Cu3ScSe3 [R-3]; the RPA on a reaction (on r2SCAN's orbitals); energy to give off solid Se by the RPA: 0.58 eV per Se atom